formula, space group, case, functional, remark, result
NaCuC2, "P4/mmm, tetragonal", +1% equibiaxial strain in (110), r2SCAN+D4, doubtful, ε∞ (isotropic average) 4.505; directionally averaged long-wavelength refractive index 2.122
MnO, "P42/mnm, tetragonal", -, a test of r2SCAN+U's magnetic order (no splitting calculated), not an altermagnet, mean AM spin splitting at the HSE06 level 0.000 eV